Simulation summary

Task: estimate the r2SCAN+rVV10 result for MoS₄Se₄W₃ in P3m1, #156.
Answer: conventional cell volume 232.0 Å³ and number of formula units Z 1